Computed values

| formula | symmetry | method | volume of the unit cell (12 atoms) [Å³] |
|---|---|---|---|
| CoNi2Cu3Al6 | Pm | PET-OMat-S (machine-learned potential) | 150.1 |